[r2SCAN meta-GGA] MgZn13 in Fm-3c, cubic: L* = 91, a* coordinate in CIELAB color space = -2, colour coordinate b* = 1, C* (CIELAB color) = 2
[DFT (PBEsol)] Ga2NAs in R3m, -0.8% biaxial strain in the (0001) plane: DOS within ~0.2 eV of E_F = 0.136 states/eV per atom, strain energy per atom = 1.379 meV atom⁻¹, half-trace of the in-plane stress tensor (compression negative) = -1.615 GPa
[DFT-LDA] ordered In0.5Ga0.5As0.25Sb0.75 in R-3m, rhombohedral (remark: doubtful): DOS within ~0.2 eV of E_F = 0.581 states/eV per atom
[r2SCAN meta-GGA] Fe2Rh9Zn in P4/mmm, tetragonal: DOS at E_F = 0.88 per eV per atom
[HSE06 hybrid DFT] Ba2La3Ti3NbO15 in P3c1, trigonal: cell volume per atom = 13.2 Å³ per atom
[DFT (PBEsol)] Cd5S4Se in R3m, at 4 GPa: lowest Γ-point phonon frequency excluding acoustic modes (imaginary reported as negative) = 21.17 cm-1
[r2SCAN meta-GGA] Ca5Al2Si3O14 in C2/c, monoclinic: Fröhlich coupling constant α for electrons = 2.50, E_b (electron polaron) = 191 meV, polaron mass for electrons = 0.91 m_0, average energy of the polar longitudinal-optic modes = 74 meV
[r2SCAN meta-GGA] TiNiB3 in Cmcm, orthorhombic: E_form = -0.72 eV/atom